First-principles data

Crystal, Symmetry, System, Functional, Remark, Result, experiment
monoclinic HfO2, P21/c, Sn on Hf's site next to a vacancy of Hf, hybrid DFT (HSE06), Sn_Hf–v_Hf(-4) may not be converged; Sn_Hf–v_Hf can rearrange into a lower defect, metastable ε(4−/3−) − Ev 1.99 eV; metastable Ec − ε(4−/3−) 3.70 eV; metastable ε(5−/4−) − Ev 5.20 eV; metastable Ec − ε(5−/4−) 0.48 eV, -
trigonal MoHfS₃Te, #156, -, r2SCAN+rVV10, -, a 3.445 Å; lattice parameter c 12.67 Å; ρ 6.350 g cm⁻³; average nearest-neighbour interatomic distance 2.536 Å; minimum distance from S to its nearest neighbors 2.443 Å; distance from S to its farthest first-shell neighbor 2.546 Å, -
orthorhombic YScO₃(110) with an orthorhombic BiVO₄(010) overlayer, -, -, r2SCAN+rVV10, -, W_sep 1.37 J/m²; shortest interatomic distance across the interface 2.19 Å; interfacial dipole 0.32 eV, -
monoclinic MoZr₃N₅, #11, -, r2SCAN+rVV10, -, enthalpy of formation -1.59 eV/atom, -
Li2Mn(SO4)2·2H2O, P21/c, -, r2SCAN+U+rVV10, -, zz component of the Li electric-field-gradient tensor in its principal axis system 0.075 ×10²¹ V/m²; Li-site field-gradient asymmetry parameter 0.37; Li quadrupolar coupling constant CQ (absolute value) 0.072 MHz; highest zero-field quadrupole resonance frequency of the Li nuclei 0.037 MHz; zz component of the Mn electric-field-gradient tensor in its principal axis system 1.88 ×10²¹ V/m²; Mn-site field-gradient asymmetry parameter 0.94, -
BiMg2InO6, R3, -, DFT (r2SCAN), -, average Bader volume of Bi 13.0 Å³; average Bader volume of Mg 4.7 Å³; average Bader volume of In 12.0 Å³; average Bader volume of O 13.9 Å³, -
tetragonal Au₂PtY, #119, -, DFT (r2SCAN), -, partial DOS of Y 4d states at EF per eV and Y atom 0.38; partial DOS of Pt 5d states at EF per eV and Pt atom 0.12; partial DOS of Au 5d states at EF per eV and Au atom 0.045, -
trigonal CdGeTeO₆, #149, -, MS0, -, hole effective mass (harmonic mean over directions) 1.124 m0, -
tetragonal InCuSr₂O₃S, #129, mobile holes (h⁺), HSE06 with spin–orbit coupling, -, Seebeck coefficient α for a doping density of 1e+18/cm³ at 900 K 698 μV K⁻¹; Seebeck coefficient α for a doping density of 1e+19/cm³ at 900 K 499 μV K⁻¹; Seebeck coefficient α for a doping density of 1e+20/cm³ at 900 K 301 μV K⁻¹; Seebeck coefficient α for a doping density of 1e+21/cm³ at 900 K 109 μV K⁻¹, -
orthorhombic ScLa₃O₆, #36, -, DFT (r2SCAN), -, mean atomic volume 16.3 Å³ per atom, -
rhombohedral PbLi₈O₆, #148, electrons in the conduction band, HSE06 with spin–orbit coupling, -, Seebeck coefficient α for a doping density of 1e+18/cm³ at 600 K -540 μV K⁻¹; Seebeck coefficient α for a doping density of 1e+19/cm³ at 600 K -344 μV K⁻¹; Seebeck coefficient α for a doping density of 1e+20/cm³ at 600 K -161 μV K⁻¹; Seebeck coefficient α for a doping density of 1e+21/cm³ at 600 K -46 μV K⁻¹, -
CaAgAs, P63/mmc, -, hybrid DFT (HSE06), -, theoretical Eg 0.31 eV, -
tetragonal CuPdSrAs₂, #129, -, DFT (r2SCAN), -, zz component of the Sr electric-field-gradient tensor in its principal axis system 1.91 ×10²¹ V/m²; Sr-site field-gradient asymmetry parameter 0.00; Sr quadrupolar coupling constant CQ (absolute value) 14.1 MHz; highest zero-field quadrupole resonance frequency of the Sr nuclei 2.35 MHz; zz component of the Cu electric-field-gradient tensor in its principal axis system 0.49 ×10²¹ V/m²; Cu-site field-gradient asymmetry parameter 0.00, -
La2MgFeO6, C2/m, -, r2SCAN+U, -, mh* at 20° from [101] 3.7 m0; effective mass of holes in the b direction 8.9 m0; mh* at 15° from [101̄] 11 m0, -
beta-Ga₂Se₃, #9, -, DFT (r2SCAN), -, optical dielectric constant calculated with r2SCAN 7.09, Ga2Se3 (phase not stated): electronic permittivity 8.9
monoclinic PuBi₂Cs₂S₆, #12, -, r2SCAN+rVV10, -, zz component of the Cs electric-field-gradient tensor in its principal axis system -12.5 ×10²¹ V/m²; Cs-site field-gradient asymmetry parameter 0.15; Cs quadrupolar coupling constant CQ (absolute value) 1.04 MHz; highest zero-field quadrupole resonance frequency of the Cs nuclei 0.222 MHz; zz component of the Bi electric-field-gradient tensor in its principal axis system -3.78 ×10²¹ V/m²; Bi-site field-gradient asymmetry parameter 0.60, -
tetragonal Al₂Fe₉V, #123, -, DFT (r2SCAN), -, CIELAB lightness L* 83; CIELAB a* 1; colour coordinate b* 3; CIELAB chroma C* 3, -
monoclinic Ni₂Y₂CGe₂, #12, -, DFT-PBEsol, -, DOS within ~0.2 eV of EF 0.695 states/eV per atom, -
rhombohedral TaZr₃Se₈, #166, -, HSE06+D3(BJ), doubtful: it includes the strain energy of another functional's geometry, enthalpy of formation -1.33 eV/atom, -
cubic Ga₁₂IrCa₄, #229, -, DFT (r2SCAN), -, "plasma energy 4.27 eV; vF,rms 5.33 ×10⁵ m/s; ρ·λ 15.9 ×10⁻¹⁶ Ω m²", -
beta-Si3N4, P63/m, "P on N's site, site 6h at 0.33 0.3 0.25", DD-RSH-CAM, -, full width at half maximum of the emission band at 300 K for electron capture at charge +1 0.71 eV, -
hexagonal InTaTiC, #187, -, DFT (r2SCAN), -, "plasma energy 3.10 eV; vF,rms 3.97 ×10⁵ m/s; ρ·λ 22.7 ×10⁻¹⁶ Ω m²; min. plasma freq. 2.40 eV; largest intraband plasma frequency 3.39 eV; product of bulk resistivity and mean free path (ρ0λ) along the optimal axis 20.2 ×10⁻¹⁶ Ω m²", -
monoclinic Al₃AgY₃, #12, -, DFT (r2SCAN), -, elastic constant C46 2.3 GPa, -
a-Al₂₀La₂₀O₆₀, -, Si_O, hybrid DFT (HSE06), this method failed its lab check; a learned potential made the glass, site-to-site standard deviation of the ε(+2/+1) transition level relative to the valence band maximum 0.28 eV; site-to-site standard deviation of the ε(+1/0) transition level relative to the valence band maximum 0.32 eV; site-to-site standard deviation of the ε(0/-1) transition level relative to the valence band maximum 0.35 eV; site-to-site standard deviation of the ε(-1/-2) transition level relative to the valence band maximum 0.55 eV; site-to-site standard deviation of the ε(+2/0) transition level relative to the valence band maximum 0.18 eV; site-to-site standard deviation of the ε(0/-2) transition level relative to the valence band maximum 0.38 eV, -